DFT results

Calculations on CdZn3O4 in R-3m (-2% biaxial strain in the (0001) plane) with SevenNet-0+D3(BJ) (machine-learned potential) yield a strain energy Es of 6.948 meV per atom and a mean in-plane stress σ∥ (positive = tensile) of -5.187 GPa.
With PET-MAD-S 1.6 (machine-learned potential), we obtain for Zr₃W₃C₅ in Cm (+2% biaxial (001) strain at constant perpendicular cell length) a strain energy Es of 14.23 meV per atom and a mean in-plane stress σ∥ (positive = tensile) of 8.657 GPa.
Calculations on 3R-MoSSe in R3m (+1.5% biaxial strain in the (0001) plane) with rev-vdW-DF2 yield a strain energy Es of 6.005 meV per atom and a mean in-plane stress σ∥ (positive = tensile) of 3.402 GPa.
With DFT-PBEsol, we obtain for Sc₂AlGaN₄ in C2/m ((001) biaxial strain, ε = +2.4%) a strain energy Es of 12.38 meV per atom and a mean in-plane stress σ∥ (positive = tensile) of 7.673 GPa.